Calculated properties

Crystal & Space group & Case & Method & Remark & Result & measured \\
\hline
Ca$_{3}$Rh$_{2}$Sn$_{7}$ & Cmmm & - & r2SCAN & - & 400–700 nm absorption cross section per volume of a sphere in water in the small-particle limit 19 μm²/μm³; 700–1350 nm absorption cross section per volume of a sphere in water in the small-particle limit 6.2 μm²/μm³ & - \\
P4/mmm MnPd(110) on P63/mmc Ru(10-10), fit 3 & - & - & r2SCAN+rVV10 & - & interfacial work of separation 4.18 J/m2; minimum atom–atom distance between film and substrate 2.55 Å; Φ(MnPd) − Φ(Ru) -0.615 eV & - \\
As$_{24}$Se$_{44}$Si$_{32}$ glass & - & - & r2SCAN+rVV10 & a learned potential made the glass & high-frequency dielectric constant ε$_{∞}$ 6.26; static dielectric constant 7.99 & - \\
LiBrO$_{4}$·H$_{2}$O & C2/c & - & r2SCAN & - & ΔE$_{f}$ -0.59 eV per atom & - \\
HfNbPt$_{4}$ & C2/m & - & r2SCAN & - & bare plasma frequency ω$_{pl}$ 4.56 eV; RMS Fermi velocity 6.86 ×10⁵ m/s; resistivity–mean free path product (ρλ) 17.1 ×10⁻¹⁶ Ω m²; ω$_{p}$,min 3.92 eV; maximum Drude plasma frequency 4.84 eV; electrical resistivity times electron mean free path (ρ·λ) for transport along the best axis 14.8 ×10⁻¹⁶ Ω m² & - \\
VMnIrGa & I$\bar{4}$m2 & - & r2SCAN & - & elastic modulus c$_{11}$ 229 GPa; elastic modulus c$_{12}$ 165 GPa; elastic modulus c$_{13}$ 137 GPa; elastic modulus c$_{33}$ 214 GPa; elastic modulus c$_{44}$ 103 GPa; elastic modulus c$_{66}$ 139 GPa & - \\
Rb$_{8}$Tl$_{11}$ & R$\bar{3}$c & - & r2SCAN & - & μ$_{0M}$ 0.011 T; P(E$_{F}$) 10 % & - \\
BaMn$_{2}$F$_{6}$ & P$\bar{3}$1m & - & r2SCAN+U & - & CBM effective mass 0.54 mₑ & - \\
Mn$_{4}$GaSnC$_{2}$ & P$\bar{6}$m2 & - & r2SCAN & - & D(E$_{F}$) 0.46 per eV per atom & - \\
potassium tetraperoxochromate(V) & I$\bar{4}$2m & - & r2SCAN & - & ΔE$_{f}$ -1.27 eV per atom & - \\
CsAg2IrCl8 & P-1 & - & r2SCAN+rVV10 & - & magnetization M 0.17 Bohr magnetons per atom & - \\
Mo$_{3}$P$_{2}$Te$_{2}$ & R3m & - & r2SCAN+D4 & - & bulk modulus B 65 GPa & - \\
CaMg(AsO4)F & C2/c & As vacancy & r2SCAN with HSE06 band edges & - & (+2/+1) double donor level above the valence band 2.17 eV; (+2/+1) double donor level below the conduction band 4.15 eV; (+1/0) donor level above the valence band 3.00 eV; (+1/0) donor level below the conduction band 3.32 eV & - \\
zinc orthotitanate (001) & Imma & Zn termination above 2 O, from the bulk band edges & r2SCAN & - & E$_{vac}$ − E$_{VBM}$ 6.07 eV & - \\
AmHP$_{4}$O$_{12}$ & P$\bar{1}$ & - & r2SCAN & - & magnetization M 0.33 Bohr magnetons per atom & - \\
MgLa$_{4}$Al & P4/mmm & - & r2SCAN & - & ΔE$_{f}$ -0.15 eV per atom & - \\
TaSbF$_{10}$ & P$\bar{1}$ & - & r2SCAN+rVV10 shifted to the HSE06 gap & - & principal refractive index at 589 nm (25° from b) 1.49; n (λ = 589 nm, E at 4° to a) 1.50; refractive index (589 nm, 26° from c) 1.53 & - \\
Zn2AsBr & P-4m2, no. 115 & - & PBEsol & - & arithmetic mean of the Voigt and Reuss shear moduli 20.27 GPa; Young's modulus (Voigt–Reuss–Hill average) 52.97 GPa; elastic stiffness constant C$_{11}$ 94.31 GPa; elastic stiffness constant C$_{12}$ 21.60 GPa; elastic stiffness constant C$_{13}$ 33.62 GPa & - \\
ordered Ge$_{0.5}$Sn$_{0.5}$ & Pmma & - & PBEsol & without LO-TO splitting & top zone-centre optical mode 231 1/cm & - \\
A-site-ordered spinel LiFeCr$_{4}$O$_{8}$ & - & - & HSE06 & - & highest Γ-point phonon frequency without LO–TO splitting (HSE06) 703 1/cm; integrated molar absorption coefficient of the strongest IR line at the HSE06 level 4329 km/mol per formula unit; volume-normalised total infrared band strength at the HSE06 level 66.18 km/mol per Å³; relative contribution of the most intense peak to the total infrared intensity at the HSE06 level 46 %; ν (strongest IR line, HSE06) 461 1/cm & - \\
iron monoaluminide & P4/mmm & - & r2SCAN & - & rigidity modulus 81 GPa; Young modulus 205 GPa & FeAl (B2, Pm-3m): Young's modulus = 250 GPa (polycrystal, typical value for 40-49 at.% Al) \\
cobalt manganite & I4$_{1}$/amd & - & r2SCAN & - & rigidity modulus 63 GPa; Young modulus 166 GPa & - \\
MgHf$_{3}$Zn$_{4}$ & Pmmm & - & r2SCAN & - & EFG V$_{zz}$ (Mg) 1.45 ×10²¹ V/m²; EFG asymmetry parameter η at the Mg site 0.23; magnitude of e²qQ/h at the Mg site 6.96 MHz; highest zero-field quadrupole resonance frequency of the Mg nuclei 2.07 MHz & - \\
HfTaTe & P4/nmm & - & r2SCAN+rVV10 & - & crystallographic density D$_{x}$ 11.78 g/cc; energy relative to the most stable decomposition products 26 meV/atom; cohesive energy 6.36 eV per atom; DOS at the Fermi level 0.57 per eV per atom & - \\
β-yttrium fluoride & - & point defect Li$_{i}$, at the chemical potential limit most favorable to the defect & r2SCAN with HSE06 band edges & further charges may be stable & formation energy for E$_{F}$ in the middle of the band gap -1.60 eV & - \\
F-43m InSb(100) on F-43m CdTe(100), fit 2 & - & - & r2SCAN+rVV10 & - & VBM of InSb relative to CdTe 0.39 eV & the interface of InSb with CdTe: valence band offset = 0.87 eV (InSb's edge is the higher) \\
LiVO(PO$_{4}$)·2H$_{2}$O & Cmce & - & r2SCAN+U & - & V 3d electron count per atom (filled states) 3.0; vanadium 3d band centre (filled states only, valence band top at zero) -3.46 eV; H 1s electron count per atom (filled states) 0.4; hydrogen 1s band centre (filled states only, valence band top at zero) -8.57 eV; P 3p electron count per atom (filled states) 1.0; phosphorus 3p band centre (filled states only, valence band top at zero) -6.68 eV & - \\
amorphous Hf53Si24Al23 oxide & - & - & r2SCAN & a learned potential made the glass & static dielectric constant 12.417 & - \\
zinc-blende GaAs & F-43m & - & TASK & - & TASK-calculated energy separation between the lowest direct gap and the fundamental gap 0.00 eV & - \\
Ca$_{5}$Ge$_{3}$O$_{11}$ (010) & P$\bar{1}$ & 2 O (out of GeO$_{2}$) termination above Ca, Ge (out of GeO$_{2}$) and O, from the bulk band edges & r2SCAN & - & E$_{vac}$ − E$_{VBM}$ 5.90 eV & - \\
ScInAl$_{2}$N$_{4}$ & R3m & ε$_{biax}$ = +1.5% in the (0001) plane, all other strains zero & GAM & - & calculated E$_{g}$ 1.50 eV & - \\
Zr$_{6}$FeSn$_{2}$ & P$\bar{6}$2m & - & r2SCAN & - & distance between the nearest zirconium and iron atoms 2.62 Å; distance between the nearest zirconium and tin atoms 3.02 Å & - \\